According to PBEsol, the Li-Pt-In compound Li2PtIn (#216) has a c44 of 48.64 GPa and a VRH Poisson's ratio of 0.366.